Compound, Symmetry, Theory, Result
SrIn2PaCl8, Pmmm, r2SCAN+rVV10, largest spin moment within a sphere 0.93 μB
Ti3V3Pd2, Pmm2, r²SCAN, largest spin moment within a sphere 1.09 μB
Na2MnN2, Ibam, r²SCAN, largest spin moment within a sphere 1.70 μB
12R-Ba4ZrRu3O12, -, r²SCAN, largest spin moment within a sphere 1.11 μB
La4InSn3, Pmm2, r²SCAN, largest spin moment within a sphere 0.16 μB
Cr2NiRu, P4/mmm, r²SCAN, largest spin moment within a sphere 2.42 μB; mean spin splitting in the top 1 eV of filled states 0.215 eV; mean spin splitting in the bottom 1 eV of empty states 0.20 eV; largest spin polarisation of a current 22 %; best other order less best altermagnet 80 meV per magnetic atom
Cs2Ni3InF12, R-3m, r2SCAN+U, largest spin moment within a sphere 1.53 μB
AgCoF3, R-3c, r2SCAN+U, largest spin moment within a sphere 2.64 μB; mean spin splitting in the top 1 eV of filled states 0.009 eV; mean spin splitting in the bottom 1 eV of empty states 0.002 eV; best other order less best altermagnet 11 meV per magnetic atom
MnNiPtZn, I-4m2, r²SCAN, largest spin moment within a sphere 3.86 μB
EuPdPb2, Cmcm, r²SCAN, largest spin moment within a sphere 6.88 μB
GdBN2, R-3c, r²SCAN, largest spin moment within a sphere 6.90 μB; mean spin splitting in the top 1 eV of filled states 0.022 eV; mean spin splitting in the bottom 1 eV of empty states 0.021 eV
WMnP, P21/m, r²SCAN, largest spin moment within a sphere 2.15 μB
V5FeSi2, P-4m2, r²SCAN, largest spin moment within a sphere 1.25 μB
RbCaFe4As4, P4/mmm, r²SCAN, largest spin moment within a sphere 2.85 μB; best other order less best altermagnet -107 meV per magnetic atom
FeCuAl2, P4/mmm, r²SCAN, largest spin moment within a sphere 1.30 μB
NaZnCrCl6, P-31c, r2SCAN+U, largest spin moment within a sphere 2.74 μB
La2Fe3IrGe4, P-4m2, r²SCAN, largest spin moment within a sphere 2.88 μB
Cs2RbUSe4, P2/m, r2SCAN+rVV10, largest spin moment within a sphere 1.34 μB
Nb6FePt, Pm-3, r²SCAN, largest spin moment within a sphere 2.64 μB
C10H10CuN2O4, P-1, r2SCAN+rVV10, largest spin moment within a sphere 0.66 μB
SrCuIrO6, C2, r²SCAN, largest spin moment within a sphere 0.55 μB
CaGdCuS3, Cmcm, r²SCAN, largest spin moment within a sphere 6.96 μB; mean spin splitting in the top 1 eV of filled states 0.009 eV; mean spin splitting in the bottom 1 eV of empty states 0.004 eV; best other order less best altermagnet 0.0 meV per magnetic atom
Ti6MnSb2, P-62m, r²SCAN, largest spin moment within a sphere 2.28 μB
GdScO3, P63/mmc, r²SCAN, largest spin moment within a sphere 6.86 μB; best other order less best altermagnet -4.1 meV per magnetic atom